Simulation summary

1. CeNi₄PdH₇ (space group #216): r2SCAN unscreened plasma frequency 1.34 eV, square root of the mean-square Fermi velocity 1.65 ×10⁵ m/s, resistivity–mean free path product (ρλ) 72.2 ×10⁻¹⁶ Ω m², spin polarization P of the electric current -22 %
2. SrPdTe (space group #216): PET-OMat-S (machine-learned potential) softest optical mode frequency at q = 0 (negative if unstable) 63.64 1/cm
3. ZnPt3O7 (space group Pmn21): r2SCAN E_f -0.76 eV per atom
4. C₄H₁₆Cd₂O₁₅S (space group #15): r²SCAN+rVV10 Vzz at the Cd nucleus -3.81 ×10²¹ V/m², EFG asymmetry (Cd) 0.39, Vzz at the S nucleus -0.31 ×10²¹ V/m², EFG asymmetry (S) 0.50, magnitude of the S quadrupole coupling constant 0.527 MHz, highest S NQR frequency 0.274 MHz
5. C₁₃H₁₃OP (space group #7): r²SCAN+rVV10 CBM effective mass 3.90 m0
6. Na₂SrBiF₈ (space group #47): r2SCAN shortest Bi–F distance 2.19 Å, shortest Na–F distance 2.28 Å, shortest Sr–F distance 2.42 Å
7. CsFeCr₂O₈ (space group #147): r²SCAN+U cell volume per atom 16.7 Å3/atom
8. C₆H₄N₄S (space group #60): r²SCAN+rVV10 effective hole mass along the crystallographic c axis 1.8 m0, hole effective mass along the a axis 3.8 m0, hole effective mass along the b axis 37 m0
9. Ba₂PdH₄ (space group #62), neutral missing H atom, 8d site (0.18, 0.5, 0.66), H-rich conditions: r2SCAN ΔEf without atomic relaxation 1.14 eV, change in net magnetisation 1 Bohr magnetons
10. Sc3GeTe2 (space group Fddd): HSE06 calculated band gap Eg 0.00 eV
11. VRh₄Ga₃ (space group #123): r2SCAN ρλ along the worst axis 20.2 ×10⁻¹⁶ Ω m²
12. Ca₅Zn₄Sn (space group #123): r2SCAN colour parameter L* 80, CIE a* -1, yellowness (b*) 2, CIELAB chroma 3
13. La₆Rh₂C (space group #14): r2SCAN number of interstitial electrons per formula unit 0.16
14. BaCaAg2 (space group P4/mmm): r2SCAN σ_abs/V for a small spherical nanoparticle in water at λ = 400–700 nm 25 μm²/μm³, σ_abs/V for a small spherical nanoparticle in water at λ = 700–1350 nm 13 μm²/μm³
15. MgY2HfO6 (space group R-3): LDA bulk modulus B0 124 GPa
16. tetragonal Ga₂AsP (001) [zincblende (100)]/orthorhombic Sr₂Sn (001) junction: r²SCAN+rVV10 with HSE06 band edges ΔEv (Ga₂AsP relative to Sr₂Sn) -0.751 eV, ΔEc (Ga₂AsP relative to Sr₂Sn) 0.482 eV
17. chalcopyrite magnesium silicon arsenide, -2% isotropic strain within the (110) plane: r2SCAN softest optical mode frequency at q = 0 (negative if unstable) 81.72 1/cm, isotropic average of the lattice thermal conductivity tensor at 300 K 18.85 W m-1 K-1, lattice contribution to the thermal conductivity normal to the c axis at 300 K 19.11 W m-1 K-1, κL along the c axis at 300 K 18.33 W m-1 K-1, Tr(κL)/3 at 300 K with zero isotopic mass variance 19.08 W m-1 K-1
18. CsCl-type TmCd (space group Pm-3m): r2SCAN unscreened plasma energy ħω_pl 4.8 eV, root mean square electron velocity on the Fermi surface 0.58 ×10⁶ m/s, N(EF) for both spins 0.66 per eV per atom, electron–phonon coupling constant λ 0.34, λtr 0.41, median phonon energy weighted by α_tr²F(ω)/ω 11 meV
19. NiAs-type zirconium monotelluride (space group #194): r2SCAN Zr 4d contribution to N(EF) in states per eV per Zr atom 0.68, Te 5s contribution to N(EF) in states per eV per Te atom 0.004, Te 5p contribution to N(EF) in states per eV per Te atom 0.035
20. LaCoC2 (space group Cc), holes: r²SCAN + spin-orbit coupling (remark: The undoped crystal's own electrons and holes change the coefficient by 10 μV/K or more up to 10²⁰ per cm³ at 300 K, up to 10²¹ at 600 K and up to 10²¹ at 900 K, and the second set's often at heavier doping and lower temperature too. Those values, of which some even have their sign reversed, hang on the gap, and on giving electrons and holes the same relaxation time. r2SCAN usually makes a gap too narrow. HSE06 gives these bands a gap of 0.31 eV) peak relaxation-time-normalized power factor at 300 K 11 ×10¹⁰ W/(m K² s), peak relaxation-time-normalized power factor at 600 K 15 ×10¹⁰ W/(m K² s), peak relaxation-time-normalized power factor at 900 K 8.4 ×10¹⁰ W/(m K² s)
21. alpha-copper pyrovanadate: r2SCAN shear modulus of elasticity 30.3 GPa, modulus of elasticity in tension 81.0 GPa, Poisson's coefficient ν 0.33, calculated density 4.03 g/cm³, inverse volume compressibility 67.3 GPa, universal elastic anisotropy index 2.8 [experiment: density = 3.969 g/cm³ (α, single crystal, measured density); Cu2V2O7 (phase not stated): bulk modulus = 64 GPa]
22. CaMoN₃ (space group #12): r²SCAN shifted to the HSE06 gap principal refractive index at 589 nm (axis close to the bc-plane normal) 2.55, n (E ∥ b, λ = 589 nm) 3.10, index of refraction at 589 nm for light polarized 4° from the c-axis 3.21
23. BaIr (space group #194), neutral missing Ir atom (site 2 of 2), 32-atom simulation cell, Ir-rich chemical potentials: HSE06 (remark: doubtful: it includes the strain energy of another functional's geometry) ΔEf 1.04 eV
24. half-Heusler MnCoSb: r2SCAN unsigned on-site spin magnetic moment (Mn, w/ SOC) 3.68 Bohr magnetons, unsigned on-site spin magnetic moment (Co, w/ SOC) 0.52 Bohr magnetons, net spin magnetic moment including spin–orbit interaction 3.12 μB per formula unit
25. Mn2Pd9As (space group P4/mmm): r2SCAN unscreened plasma frequency 3.60 eV, square root of the mean-square Fermi velocity 3.27 ×10⁵ m/s, resistivity–mean free path product (ρλ) 14.8 ×10⁻¹⁶ Ω m², min. plasma freq. 3.49 eV, Drude plasma energy (maximum over directions) 3.65 eV, electrical resistivity times electron mean free path (ρ·λ) for transport along the best axis 14.5 ×10⁻¹⁶ Ω m²
26. Zr₆TiV₃Ag₂ (space group #107): r2SCAN (remark: doubtful) cell volume per atom 19.8 Å3/atom
27. Li₅TlO₄ (space group #137), self-trapped hole (STH): r2SCAN self-trapping energy EST 0.46 eV, height of the level above the top of the valence band 1.73 eV, energy cost of the lattice distortion 1.27 eV
28. Li2Mn3F8 (space group R-3m): r²SCAN+U bulk modulus B0 54 GPa
29. Nb₂SiS₁₀ (space group #18): r²SCAN+rVV10 hole effective mass along the a axis 2.2 m0, effective hole mass along the crystallographic c axis 14 m0, hole effective mass along the b axis 16 m0
30. Cd(NH₃)₂S (space group #15): r²SCAN+rVV10 energy above the convex hull 38 meV per atom, energy of cohesion 3.21 eV per atom, calculated density 2.95 g/cm³
31. MoTeS/ZrS₂ bilayer: HSE06 with r²SCAN's spin-orbit shift calculated band gap Eg of ZrS₂ 1.981 eV, calculated band gap Eg of MoTeS 1.490 eV
32. Ba₂Sr₂P₂O (space group #139), -1% isotropic strain within the (001) plane: r2SCAN E_strained − E_unstrained 2.193 meV per atom, mean in-plane stress σ∥ (positive = tensile) -1.257 GPa